Cs₄GeSb₂Cl₁₂ (R3̄m, rhombohedral) by r2SCAN+rVV10 -> quadrupole coupling size (Sb) 86.6 MHz, highest NQR line (Sb) 26.0 MHz